Computed values

r²SCAN+D3(BJ) gives C6H4S4 in P21/c (at 1.5 GPa) (remark: without LO-TO splitting) a highest phonon wavenumber at q = 0 (without LO–TO splitting) of 3237 cm⁻¹.